DFT results

r2SCAN meta-GGA run on Au₄ZrHf (space group P4/mmm) finished: colour CIELAB (L*) = 76, colour CIELAB (a*) = -4, colour CIELAB (b*) = 0.00, colour CIELAB (C*) = 4
r2SCAN meta-GGA run on PtPd₄Fe₄ (space group I4/mmm) finished: interband ε2 (0.5 eV) = 62, interband ε2 (0.75 eV) = 36, interband ε2 (1 eV) = 27, interband ε2 (1.25 eV) = 30, interband ε2 (1.5 eV) = 30, interband ε2 (2 eV) = 27
r2SCAN with HSE06 band edges run on magnesium silicon phosphide (space group Pna2₁), V_Mg, at the allowed chemical potentials that minimize its formation energy (remark: further charges may be stable) finished: formation energy with Fermi level at valence band top (charge +2) = 1.62 eV, formation energy with Fermi level at valence band top (charge +1) = 2.39 eV, formation energy with Fermi level at valence band top (charge -1) = 3.42 eV, formation energy with Fermi level at valence band top (charge -2) = 4.58 eV
r2SCAN+rVV10 run on Rb2Cu3NpF12 (space group C2) finished: energy above hull = 71 meV/atom, cohesive energy = 4.35 eV/atom, density = 4.93 g/cm³, formation energy with spin-orbit coupling = -2.695 eV/atom
r2SCAN meta-GGA run on SnPd₂Ba (space group Pmmn) finished: unscreened plasma energy of free electrons = 4.10 eV, least unscreened plasma energy over polarisations = 0.84 eV, lowest plasmon = 9.43 eV, plasmonic quality −ε1/ε2 at 633 nm = 0.27, sunlight absorbed by an opaque piece = 44 %, daylight through a 10 nm film = 42 %
r2SCAN with spin–orbit coupling run on KAuTe (space group P63/mmc), holes (remark: The undoped crystal's own electrons and holes change the coefficient by 10 μV/K or more up to 10²⁰ per cm³ at 300 K, up to 10²⁰ at 600 K and up to 10²⁰ at 900 K, and the second set's often at heavier doping and lower temperature too. Those values, of which some even have their sign reversed, hang on the overlap, and on giving electrons and holes the same relaxation time. r2SCAN can close a real gap) finished: highest power factor over relaxation time (300 K) = 6.6 ×10¹⁰ W/(m K² s), highest power factor over relaxation time (600 K) = 22 ×10¹⁰ W/(m K² s), highest power factor over relaxation time (900 K) = 38 ×10¹⁰ W/(m K² s)
r2SCAN meta-GGA run on K₅NbC₈N₈ (space group I4̄) finished: strongest Raman line = 2150 cm-1, strongest Raman line percent of area = 18, strongest Raman line efficiency = 250 ×10⁻⁹ per cm per sr, total Raman efficiency = 1400 ×10⁻⁹ per cm per sr, mean electronic permittivity = 2.88
r2SCAN meta-GGA run on InZnPtLa₂ (space group P2₁/m) finished: mean Bader charge (La) = 1.41 e, mean Bader charge (Pt) = -1.44 e, mean Bader charge (Zn) = -0.29 e, mean Bader charge (In) = -1.09 e
r2SCAN meta-GGA run on ZrBi₂O₅ (space group Pnma) (remark: has imaginary modes; without LO-TO splitting) finished: top optical phonon = 611 cm⁻¹
r2SCAN meta-GGA run on Fr₂PoCl₄Br₂ (space group I4/mmm) finished: energy of formation = -1.53 eV per atom
HISS+SOC run on Ba2HgSOBr2 (space group Cm) finished: calculated band gap = 4.45 eV
r2SCAN+rVV10 run on WNb₃Se₈ (space group Cm) finished: site moments (W) = -0.14 μB
r2SCAN meta-GGA run on SrBa₃Si₂ (space group Pmc2₁), temp. 600 K finished: lattice thermal conductivity = 0.52 W/(m K), isotopically pure lattice thermal conductivity = 0.52 W/(m K), lattice thermal conductivity in 100 nm grains = 0.46 W/(m K), lattice thermal diffusivity = 0.47 mm²/s, isochoric heat capacity = 1.10 MJ/(m³ K), heat capacity weighted anharmonic linewidth percent of frequency = 7.1
r2SCAN+rVV10 run on Sr2SnAsP (space group P21/m) finished: electrons per atom (filled shells, Sn 5s) = 1.5, band centre from the valence band top (filled shells, Sn 5s) = -7.21 eV, electrons per atom (filled shells, Sn 5p) = 2.6, electrons per atom (filled shells, As 4s) = 1.7, band centre from the valence band top (filled shells, As 4s) = -10.43 eV, electrons per atom (filled shells, As 4p) = 4.2
r2SCAN+rVV10 run on Hf₂Ge₃ (space group Pmmn) finished: shear modulus = 74 GPa, Young's modulus = 186 GPa
r2SCAN+rVV10 run on Tl₃K₃GeBr₈ (space group R3̄m) finished: energy above hull = 45 meV/atom, cohesive energy = 2.97 eV/atom, density = 4.32 g/cm³, formation energy with spin-orbit coupling = -1.219 eV/atom